Simulation summary

gallium(III) selenide (010)/ScNiSb(110) stack, lattice match 2 by r²SCAN+rVV10 -> work of separation 1.35 J/m², shortest distance across 2.24 Å, interface dipole 0.705 eV
BiCuOSe in P4/nmm, No. 129 by HSE06 with spin–orbit coupling -> undoped carriers of each sign (600 K) 7.3e+16 per cm³, undoped carriers of each sign (900 K) 1.6e+18 per cm³